DFT results

r2SCAN+rVV10 predicts that the rubidium sodium lutetium bromide Rb$_2$NaLuBr$_6$ (Fm$\bar{3}$m) has a highest zero-field quadrupole resonance frequency of the Br nuclei of 32.6 MHz.
r²SCAN predicts that CuMn$_2$Se$_2$S$_2$ (F$\bar{4}$3m) has a highest zero-field quadrupole resonance frequency of the S nuclei of 1.62 MHz.